Computed values

Compound, Space group, Theory, Result
Y3Rh2, "I4/mcm, No. 140", r²SCAN, E above hull 10 meV atom⁻¹; cohesion energy 5.40 eV per atom; density of states at the Fermi energy 0.58 per eV per atom; unrenormalized Sommerfeld coefficient γ0 6.85 mJ/(mol K²); density ρ 6.89 g cm⁻³
MgAgInGa, "R3m, No. 160", r²SCAN, E above hull 53 meV atom⁻¹; cohesion energy 2.54 eV per atom; density of states at the Fermi energy 0.26 per eV per atom; unrenormalized Sommerfeld coefficient γ0 2.44 mJ/(mol K²); density ρ 6.29 g cm⁻³
Sc2Mn2Si2C, "C2/m, No. 12", r²SCAN, E above hull 0.0 meV atom⁻¹; cohesion energy 5.11 eV per atom; density of states at the Fermi energy 0.37 per eV per atom; unrenormalized Sommerfeld coefficient γ0 6.09 mJ/(mol K²); density ρ 4.51 g cm⁻³
Zr2Ag3Al2, "Cmmm, No. 65", r²SCAN, E above hull 103 meV atom⁻¹; cohesion energy 4.10 eV per atom; density of states at the Fermi energy 0.43 per eV per atom; unrenormalized Sommerfeld coefficient γ0 7.07 mJ/(mol K²); density ρ 7.21 g cm⁻³
Sr2SnBi2, "Immm, No. 71", r2SCAN+rVV10, E above hull 39 meV atom⁻¹; cohesion energy 3.27 eV per atom; density of states at the Fermi energy 0.37 per eV per atom; unrenormalized Sommerfeld coefficient γ0 4.35 mJ/(mol K²); density ρ 6.92 g cm⁻³; heat of formation with spin-orbit effects included -0.778 eV per atom
CaPb2CdTe4, "P2/m, No. 10", r2SCAN+rVV10, E above hull 59 meV atom⁻¹; cohesion energy 3.27 eV per atom; density of states at the Fermi energy 0.006 per eV per atom; unrenormalized Sommerfeld coefficient γ0 0.112 mJ/(mol K²); density ρ 6.96 g cm⁻³; heat of formation with spin-orbit effects included -0.745 eV per atom
Ti2VIr, "P4/mmm, No. 123", r²SCAN, E above hull 37 meV atom⁻¹; cohesion energy 5.92 eV per atom; density of states at the Fermi energy 0.85 per eV per atom; unrenormalized Sommerfeld coefficient γ0 8.04 mJ/(mol K²); density ρ 9.40 g cm⁻³; heat of formation with spin-orbit effects included -0.630 eV per atom
Sc8Rh2Al, "Imm2, No. 44", r²SCAN, E above hull 60 meV atom⁻¹; cohesion energy 4.71 eV per atom; density of states at the Fermi energy 0.68 per eV per atom; unrenormalized Sommerfeld coefficient γ0 17.6 mJ/(mol K²); density ρ 4.27 g cm⁻³